Simulation summary

We ran r2SCAN on K₂NaSbS₃ [Cmc2₁] and found that its unit cell volume (28 atoms) is 844.5 Å³ and its volume per atom is 30.16 Å³.